DFT results

Ge4Si3C (P3m1) / GFN1-xTB (tight binding) / lowest q = 0 optical phonon frequency ν_opt (minus sign if imaginary): 47.72 cm⁻¹
MoPt2 (Immm), uniaxially strained by -1% along [010] / PBEsol / lowest q = 0 optical phonon frequency ν_opt (minus sign if imaginary): 113.5 cm⁻¹
Ruddlesden-Popper Ba2SnO4 (I4/mmm), sheared by +3% between the [001] and [100] axes / CHGNet 0.3.0 (machine-learned potential) / lowest q = 0 optical phonon frequency ν_opt (minus sign if imaginary): 80.21 cm⁻¹
hcp Fe (P63/mmc), +1.5% biaxial strain in the (11-20) plane / LDA / lowest q = 0 optical phonon frequency ν_opt (minus sign if imaginary): 242.7 cm⁻¹
Cs2KAlCl6 (Fm-3m) / PBEsol / lowest q = 0 optical phonon frequency ν_opt (minus sign if imaginary): 13.60 cm⁻¹ / direction-averaged optical dielectric constant: 2.787 / polarization-averaged long-wavelength refractive index: 1.669 / refractive index difference ne − no: 0.000
Na4AuIBrCl (P2/m), uniaxially strained by +0.8% along [001] / r2SCAN / lowest q = 0 optical phonon frequency ν_opt (minus sign if imaginary): 37.28 cm⁻¹ / direction-averaged optical dielectric constant: 3.456 / polarization-averaged long-wavelength refractive index: 1.859
Nb5MnRh4 (P4/mmm) / PET-OMat-S (machine-learned potential) / lowest q = 0 optical phonon frequency ν_opt (minus sign if imaginary): 37.18 cm⁻¹
Ti6CO2 (P-31m) / PBEsol / lowest q = 0 optical phonon frequency ν_opt (minus sign if imaginary): 167.9 cm⁻¹
ZrTi2S3Se3 (P3m1) / rVV10 / lowest q = 0 optical phonon frequency ν_opt (minus sign if imaginary): 24.08 cm⁻¹
KRhSe2 (R3m) / PBEsol / lowest q = 0 optical phonon frequency ν_opt (minus sign if imaginary): 98.98 cm⁻¹ / average lattice thermal conductivity at 300 K: 5.626 W/mK / κL perpendicular to c at 300 K: 7.414 W/mK / c-axis lattice thermal conductivity at 300 K: 2.049 W/mK / isotopically pure lattice thermal conductivity κ_pure at 300 K, averaged over x, y and z: 5.731 W/mK
Ba2InBiO6 (Fm-3m) / MACE-MPA-0+D3(BJ) (machine-learned potential) / lowest q = 0 optical phonon frequency ν_opt (minus sign if imaginary): -108.6 cm⁻¹
Y2CuZnAs2O2 (P-4m2) / HSE06 / lowest q = 0 optical phonon frequency ν_opt (minus sign if imaginary): 56.58 cm⁻¹
PdAuNiSn2 (P3m1), -0.5% biaxial strain in the (10-10) plane / MACE-MPA-0 (machine-learned potential) / lowest q = 0 optical phonon frequency ν_opt (minus sign if imaginary): 54.87 cm⁻¹
D019 WCo3, uniaxially strained by -1% along [0001] / r2SCAN / lowest q = 0 optical phonon frequency ν_opt (minus sign if imaginary): 95.49 cm⁻¹
BeCu2BrCl3 (Cm), -2.4% biaxial strain in the (010) plane / PBEsol / lowest q = 0 optical phonon frequency ν_opt (minus sign if imaginary): 55.29 cm⁻¹
filled β-cristobalite-type CsTaN2 (Fd-3m) / r2SCAN / lowest q = 0 optical phonon frequency ν_opt (minus sign if imaginary): -91.10 cm⁻¹
antifluorite Li2Te (Fm-3m), biaxially strained by -0.5% in the (001) plane / r²SCAN+D3(BJ) / lowest q = 0 optical phonon frequency ν_opt (minus sign if imaginary): 269.8 cm⁻¹ / direction-averaged optical dielectric constant: 4.614 / polarization-averaged long-wavelength refractive index: 2.148 / refractive index difference ne − no: 0.004
wurtzite-kesterite Ag2ZnSnS4 / PBEsol / lowest q = 0 optical phonon frequency ν_opt (minus sign if imaginary): 35.33 cm⁻¹
Ca2Rh2Hg (Immm) / r2SCAN / lowest q = 0 optical phonon frequency ν_opt (minus sign if imaginary): 75.15 cm⁻¹
K2CaMgAs2 (P-4m2) / N12 / lowest q = 0 optical phonon frequency ν_opt (minus sign if imaginary): 86.32 cm⁻¹
BaMg2As2O8 (R-3), 1.5 GPa / r2SCAN / lowest q = 0 optical phonon frequency ν_opt (minus sign if imaginary): 88.36 cm⁻¹ / direction-averaged optical dielectric constant: 3.027 / polarization-averaged long-wavelength refractive index: 1.740 / refractive index difference ne − no: -0.018
Au3Ag2In (P-6m2), +0.75% shear strain between [11-20] and [0001] / r2SCAN / lowest q = 0 optical phonon frequency ν_opt (minus sign if imaginary): 29.53 cm⁻¹
CaCu2Se2 (P-3m1) / MACE-MPA-0 (machine-learned potential) / lowest q = 0 optical phonon frequency ν_opt (minus sign if imaginary): 44.85 cm⁻¹
chalcopyrite CdSiAs2, +2% (100) biaxial strain, out-of-plane dimension fixed / PBEsol / lowest q = 0 optical phonon frequency ν_opt (minus sign if imaginary): 48.95 cm⁻¹